Simulation summary

monoclinic Ra2MgCl6 (P2_1/c)
functional: r²SCAN+rVV10
specific heat at constant volume at 298 K: 0.309 J/(g K)

tetragonal Ta2Pt3 (I4/mmm)
functional: DFT (PBEsol)
lowest optical-branch frequency at the BZ center (negative for an imaginary mode): 53.60 cm^-1